Pu$_2$LiKTe$_4$ [Cmcm, No. 63] by r²SCAN+rVV10 => net spin moment 0.00 μ_B/atom